First-principles data

Task: estimate the vdW-DF3-opt2 result for orthorhombic gadolinium manganite.
Answer: net magnetic moment 3.0 μB/formula unit